DFT results

When VLuO4 in P4/nbm, No. 125 is calculated with r2SCAN shifted to the HSE06 gap, the lowest photon energy with direct absorption coefficient α_dir ≥ 1 μm⁻¹ is 4.00 eV, the theoretical optical absorption onset relative to E_g is 0.34 eV, the lowest photon energy with direct absorption coefficient α_dir ≥ 10 μm⁻¹ is 4.47 eV, the coefficient of direct absorption for 589 nm light is 0.00 per μm and the ideal solar cell efficiency for a 0.5 μm thick absorber with direct absorption only is 0.1 %. We ran r2SCAN shifted to the HSE06 gap on PtCu2Ho2Ba3O10 in C2/m, No. 12 (remark: 4f levels left out) and found that its lowest photon energy with direct absorption coefficient α_dir ≥ 1 μm⁻¹ is 3.51 eV, its theoretical optical absorption onset relative to E_g is 0.05 eV, its lowest photon energy with direct absorption coefficient α_dir ≥ 10 μm⁻¹ is 3.53 eV, its coefficient of direct absorption for 589 nm light is 0.00 per μm and its ideal solar cell efficiency for a 0.5 μm thick absorber with direct absorption only is 1.1 %. When NiTlKF6 in P-31c, No. 163 is calculated with r2SCAN+U shifted to the HSE06 gap, the lowest photon energy with direct absorption coefficient α_dir ≥ 1 μm⁻¹ is 4.40 eV, the theoretical optical absorption onset relative to E_g is 0.42 eV, the lowest photon energy with direct absorption coefficient α_dir ≥ 10 μm⁻¹ is 6.07 eV, the coefficient of direct absorption for 589 nm light is 0.00 per μm and the ideal solar cell efficiency for a 0.5 μm thick absorber with direct absorption only is 0.0 %. When Na2NiSe2O6 in P-3, No. 147 is calculated with r2SCAN+U shifted to the HSE06 gap, the lowest photon energy with direct absorption coefficient α_dir ≥ 1 μm⁻¹ is 5.38 eV, the theoretical optical absorption onset relative to E_g is 0.29 eV, the lowest photon energy with direct absorption coefficient α_dir ≥ 10 μm⁻¹ is 6.11 eV, the coefficient of direct absorption for 589 nm light is 0.00 per μm and the ideal solar cell efficiency for a 0.5 μm thick absorber with direct absorption only is 0.0 %. We ran r2SCAN+U shifted to the HSE06 gap on 2H-MnBaO3 in P63/mmc, No. 194 and found that its lowest photon energy with direct absorption coefficient α_dir ≥ 1 μm⁻¹ is 4.23 eV, its theoretical optical absorption onset relative to E_g is 0.34 eV, its lowest photon energy with direct absorption coefficient α_dir ≥ 10 μm⁻¹ is 4.50 eV, its coefficient of direct absorption for 589 nm light is 0.00 per μm and its ideal solar cell efficiency for a 0.5 μm thick absorber with direct absorption only is 0.0 %. We ran r2SCAN+rVV10 shifted to the HSE06 gap on SnS2O6F2 in P21/c, No. 14 and found that its lowest photon energy with direct absorption coefficient α_dir ≥ 1 μm⁻¹ is 5.81 eV, its theoretical optical absorption onset relative to E_g is 0.19 eV, its lowest photon energy with direct absorption coefficient α_dir ≥ 10 μm⁻¹ is 5.98 eV, its coefficient of direct absorption for 589 nm light is 0.00 per μm and its ideal solar cell efficiency for a 0.5 μm thick absorber with direct absorption only is 0.0 %. When Cs2PoO3 in P321, No. 150 is calculated with r2SCAN+rVV10 shifted to the HSE06 gap, the lowest photon energy with direct absorption coefficient α_dir ≥ 1 μm⁻¹ is 4.64 eV, the theoretical optical absorption onset relative to E_g is 0.22 eV, the lowest photon energy with direct absorption coefficient α_dir ≥ 10 μm⁻¹ is 4.74 eV, the coefficient of direct absorption for 589 nm light is 0.00 per μm and the ideal solar cell efficiency for a 0.5 μm thick absorber with direct absorption only is 0.0 %. We ran r2SCAN shifted to the HSE06 gap on La2BaO4 in Cmcm, No. 63 and found that its lowest photon energy with direct absorption coefficient α_dir ≥ 1 μm⁻¹ is 4.51 eV, its theoretical optical absorption onset relative to E_g is 0.51 eV, its lowest photon energy with direct absorption coefficient α_dir ≥ 10 μm⁻¹ is 5.83 eV, its coefficient of direct absorption for 589 nm light is 0.00 per μm and its ideal solar cell efficiency for a 0.5 μm thick absorber with direct absorption only is 0.0 %. When PaRb2I4Br2 in C2/m, No. 12 is calculated with r2SCAN+rVV10 shifted to the HSE06 gap, the lowest photon energy with direct absorption coefficient α_dir ≥ 1 μm⁻¹ is 4.25 eV, the theoretical optical absorption onset relative to E_g is 0.98 eV, the lowest photon energy with direct absorption coefficient α_dir ≥ 10 μm⁻¹ is 5.39 eV, the coefficient of direct absorption for 589 nm light is 0.00 per μm and the ideal solar cell efficiency for a 0.5 μm thick absorber with direct absorption only is 0.0 %. We ran r2SCAN shifted to the HSE06 gap on Tl2Na2B10O17 in C2/c, No. 15 and found that its lowest photon energy with direct absorption coefficient α_dir ≥ 1 μm⁻¹ is 5.90 eV, its theoretical optical absorption onset relative to E_g is 0.18 eV, its lowest photon energy with direct absorption coefficient α_dir ≥ 10 μm⁻¹ is 6.18 eV, its coefficient of direct absorption for 589 nm light is 0.00 per μm and its ideal solar cell efficiency for a 0.5 μm thick absorber with direct absorption only is 0.0 %. We ran r2SCAN+rVV10 shifted to the HSE06 gap on Tm2Te5O13 in P-1 (remark: 4f levels left out) and found that its lowest photon energy with direct absorption coefficient α_dir ≥ 1 μm⁻¹ is 4.30 eV, its theoretical optical absorption onset relative to E_g is 0.14 eV, its lowest photon energy with direct absorption coefficient α_dir ≥ 10 μm⁻¹ is 4.48 eV, its coefficient of direct absorption for 589 nm light is 0.00 per μm and its ideal solar cell efficiency for a 0.5 μm thick absorber with direct absorption only is 0.0 %. We ran r2SCAN+rVV10 shifted to the HSE06 gap on KAs2F7 in P21/c and found that its lowest photon energy with direct absorption coefficient α_dir ≥ 1 μm⁻¹ is 6.46 eV, its theoretical optical absorption onset relative to E_g is 0.08 eV, its lowest photon energy with direct absorption coefficient α_dir ≥ 10 μm⁻¹ is 6.67 eV, its coefficient of direct absorption for 589 nm light is 0.00 per μm and its ideal solar cell efficiency for a 0.5 μm thick absorber with direct absorption only is 0.0 %. When BaCa2Si3O9 in P-1 is calculated with r2SCAN shifted to the HSE06 gap, the lowest photon energy with direct absorption coefficient α_dir ≥ 1 μm⁻¹ is 7.38 eV, the theoretical optical absorption onset relative to E_g is 0.87 eV, the lowest photon energy with direct absorption coefficient α_dir ≥ 10 μm⁻¹ is 8.12 eV, the coefficient of direct absorption for 589 nm light is 0.00 per μm and the ideal solar cell efficiency for a 0.5 μm thick absorber with direct absorption only is 0.0 %. When PaKO2S in P4mm, No. 99 is calculated with r2SCAN shifted to the HSE06 gap, the lowest photon energy with direct absorption coefficient α_dir ≥ 1 μm⁻¹ is 3.94 eV, the theoretical optical absorption onset relative to E_g is 0.29 eV, the lowest photon energy with direct absorption coefficient α_dir ≥ 10 μm⁻¹ is 4.02 eV, the coefficient of direct absorption for 589 nm light is 0.00 per μm and the ideal solar cell efficiency for a 0.5 μm thick absorber with direct absorption only is 0.1 %. When C10H12F6O6 in P21/c, No. 14 is calculated with r2SCAN+rVV10 shifted to the HSE06 gap, the lowest photon energy with direct absorption coefficient α_dir ≥ 1 μm⁻¹ is 7.26 eV, the theoretical optical absorption onset relative to E_g is 0.04 eV, the lowest photon energy with direct absorption coefficient α_dir ≥ 10 μm⁻¹ is 7.49 eV, the coefficient of direct absorption for 589 nm light is 0.00 per μm and the ideal solar cell efficiency for a 0.5 μm thick absorber with direct absorption only is 0.0 %. When AcAgK2F8 in P-1, No. 2 is calculated with r2SCAN shifted to the HSE06 gap, the lowest photon energy with direct absorption coefficient α_dir ≥ 1 μm⁻¹ is 2.96 eV, the theoretical optical absorption onset relative to E_g is 0.02 eV, the lowest photon energy with direct absorption coefficient α_dir ≥ 10 μm⁻¹ is 4.27 eV, the coefficient of direct absorption for 589 nm light is 0.00 per μm and the ideal solar cell efficiency for a 0.5 μm thick absorber with direct absorption only is 4.2 %. When PaPbNa2Cl8 in P2/m, No. 10 is calculated with r2SCAN+rVV10 shifted to the HSE06 gap, the lowest photon energy with direct absorption coefficient α_dir ≥ 1 μm⁻¹ is 4.68 eV, the theoretical optical absorption onset relative to E_g is 1.30 eV, the lowest photon energy with direct absorption coefficient α_dir ≥ 10 μm⁻¹ is 6.33 eV, the coefficient of direct absorption for 589 nm light is 0.00 per μm and the ideal solar cell efficiency for a 0.5 μm thick absorber with direct absorption only is 0.1 %. We ran r2SCAN+rVV10 shifted to the HSE06 gap on C10H10Cl2N2OS in P-1 and found that its lowest photon energy with direct absorption coefficient α_dir ≥ 1 μm⁻¹ is 3.67 eV, its theoretical optical absorption onset relative to E_g is 0.05 eV, its lowest photon energy with direct absorption coefficient α_dir ≥ 10 μm⁻¹ is 3.79 eV, its coefficient of direct absorption for 589 nm light is 0.00 per μm and its ideal solar cell efficiency for a 0.5 μm thick absorber with direct absorption only is 0.7 %. When InAlO3 in R-3 is calculated with r2SCAN shifted to the HSE06 gap, the lowest photon energy with direct absorption coefficient α_dir ≥ 1 μm⁻¹ is 4.54 eV, the theoretical optical absorption onset relative to E_g is 0.21 eV, the lowest photon energy with direct absorption coefficient α_dir ≥ 10 μm⁻¹ is 5.25 eV, the coefficient of direct absorption for 589 nm light is 0.00 per μm and the ideal solar cell efficiency for a 0.5 μm thick absorber with direct absorption only is 0.0 %. When BaSrCl4 in R-3m is calculated with r2SCAN+rVV10 shifted to the HSE06 gap, the lowest photon energy with direct absorption coefficient α_dir ≥ 1 μm⁻¹ is 7.11 eV, the theoretical optical absorption onset relative to E_g is 0.40 eV, the lowest photon energy with direct absorption coefficient α_dir ≥ 10 μm⁻¹ is 7.41 eV, the coefficient of direct absorption for 589 nm light is 0.00 per μm and the ideal solar cell efficiency for a 0.5 μm thick absorber with direct absorption only is 0.0 %. When V2Ca2BaO8 in R-3m, No. 166 is calculated with r2SCAN shifted to the HSE06 gap, the lowest photon energy with direct absorption coefficient α_dir ≥ 1 μm⁻¹ is 5.33 eV, the theoretical optical absorption onset relative to E_g is 0.23 eV, the lowest photon energy with direct absorption coefficient α_dir ≥ 10 μm⁻¹ is 5.36 eV, the coefficient of direct absorption for 589 nm light is 0.00 per μm and the ideal solar cell efficiency for a 0.5 μm thick absorber with direct absorption only is 0.0 %. We ran r2SCAN shifted to the HSE06 gap on Be2SeS in P-4m2, No. 115 and found that its lowest photon energy with direct absorption coefficient α_dir ≥ 1 μm⁻¹ is 5.66 eV, its theoretical optical absorption onset relative to E_g is 2.25 eV, its lowest photon energy with direct absorption coefficient α_dir ≥ 10 μm⁻¹ is 6.14 eV, its coefficient of direct absorption for 589 nm light is 0.00 per μm and its ideal solar cell efficiency for a 0.5 μm thick absorber with direct absorption only is 0.0 %. We ran r2SCAN+rVV10 shifted to the HSE06 gap on MnYKSe3 in Cmcm, No. 63 and found that its lowest photon energy with direct absorption coefficient α_dir ≥ 1 μm⁻¹ is 3.13 eV, its theoretical optical absorption onset relative to E_g is 0.26 eV, its lowest photon energy with direct absorption coefficient α_dir ≥ 10 μm⁻¹ is 3.28 eV, its coefficient of direct absorption for 589 nm light is 0.00 per μm and its ideal solar cell efficiency for a 0.5 μm thick absorber with direct absorption only is 3.1 %. We ran r2SCAN shifted to the HSE06 gap on MoTl3O3F3 in R3, No. 146 and found that its lowest photon energy with direct absorption coefficient α_dir ≥ 1 μm⁻¹ is 4.20 eV, its theoretical optical absorption onset relative to E_g is 0.12 eV, its lowest photon energy with direct absorption coefficient α_dir ≥ 10 μm⁻¹ is 4.27 eV, its coefficient of direct absorption for 589 nm light is 0.00 per μm and its ideal solar cell efficiency for a 0.5 μm thick absorber with direct absorption only is 0.0 %. We ran r2SCAN shifted to the HSE06 gap + spin-orbit coupling on PbRbCl3 in R-3, No. 148 and found that its lowest photon energy with direct absorption coefficient α_dir ≥ 1 μm⁻¹ is 4.35 eV, its theoretical optical absorption onset relative to E_g is 0.32 eV, its lowest photon energy with direct absorption coefficient α_dir ≥ 10 μm⁻¹ is 4.51 eV, its coefficient of direct absorption for 589 nm light is 0.00 per μm and its ideal solar cell efficiency for a 0.5 μm thick absorber with direct absorption only is 0.0 %. We ran r2SCAN+rVV10 shifted to the HSE06 gap on C16H10N4O2 in P-1, No. 2 and found that its lowest photon energy with direct absorption coefficient α_dir ≥ 1 μm⁻¹ is 3.99 eV, its theoretical optical absorption onset relative to E_g is 0.04 eV, its lowest photon energy with direct absorption coefficient α_dir ≥ 10 μm⁻¹ is 4.09 eV, its coefficient of direct absorption for 589 nm light is 0.00 per μm and its ideal solar cell efficiency for a 0.5 μm thick absorber with direct absorption only is 0.0 %. We ran r2SCAN+rVV10 shifted to the HSE06 gap on C10H12N6O4S2 in P-1 and found that its lowest photon energy with direct absorption coefficient α_dir ≥ 1 μm⁻¹ is 4.44 eV, its theoretical optical absorption onset relative to E_g is 0.01 eV, its lowest photon energy with direct absorption coefficient α_dir ≥ 10 μm⁻¹ is 4.64 eV, its coefficient of direct absorption for 589 nm light is 0.00 per μm and its ideal solar cell efficiency for a 0.5 μm thick absorber with direct absorption only is 0.0 %. We ran r2SCAN+rVV10 shifted to the HSE06 gap on CH6CaN2O10Re2 in P-1, No. 2 and found that its lowest photon energy with direct absorption coefficient α_dir ≥ 1 μm⁻¹ is 4.83 eV, its theoretical optical absorption onset relative to E_g is 0.04 eV, its lowest photon energy with direct absorption coefficient α_dir ≥ 10 μm⁻¹ is 5.62 eV, its coefficient of direct absorption for 589 nm light is 0.00 per μm and its ideal solar cell efficiency for a 0.5 μm thick absorber with direct absorption only is 0.0 %. When NaC3O3N3H3Cl in P63/mmc, No. 194 is calculated with r2SCAN shifted to the HSE06 gap, the lowest photon energy with direct absorption coefficient α_dir ≥ 1 μm⁻¹ is 5.77 eV, the theoretical optical absorption onset relative to E_g is 0.05 eV, the lowest photon energy with direct absorption coefficient α_dir ≥ 10 μm⁻¹ is 6.35 eV, the coefficient of direct absorption for 589 nm light is 0.00 per μm and the ideal solar cell efficiency for a 0.5 μm thick absorber with direct absorption only is 0.0 %. When C14H13N3O2 in P-1, No. 2 is calculated with r2SCAN+rVV10 shifted to the HSE06 gap, the lowest photon energy with direct absorption coefficient α_dir ≥ 1 μm⁻¹ is 4.51 eV, the theoretical optical absorption onset relative to E_g is 0.04 eV, the lowest photon energy with direct absorption coefficient α_dir ≥ 10 μm⁻¹ is 5.12 eV, the coefficient of direct absorption for 589 nm light is 0.00 per μm and the ideal solar cell efficiency for a 0.5 μm thick absorber with direct absorption only is 0.0 %. When Fe4OF6 in C2/c, No. 15 is calculated with r2SCAN+U shifted to the HSE06 gap, the lowest photon energy with direct absorption coefficient α_dir ≥ 1 μm⁻¹ is 4.03 eV, the theoretical optical absorption onset relative to E_g is 0.94 eV, the lowest photon energy with direct absorption coefficient α_dir ≥ 10 μm⁻¹ is 5.44 eV, the coefficient of direct absorption for 589 nm light is 0.00 per μm and the ideal solar cell efficiency for a 0.5 μm thick absorber with direct absorption only is 0.2 %. When BiLuCl6 in C2, No. 5 is calculated with r2SCAN+rVV10 shifted to the HSE06 gap, the lowest photon energy with direct absorption coefficient α_dir ≥ 1 μm⁻¹ is 5.05 eV, the theoretical optical absorption onset relative to E_g is 0.04 eV, the lowest photon energy with direct absorption coefficient α_dir ≥ 10 μm⁻¹ is 5.10 eV, the coefficient of direct absorption for 589 nm light is 0.00 per μm and the ideal solar cell efficiency for a 0.5 μm thick absorber with direct absorption only is 0.0 %.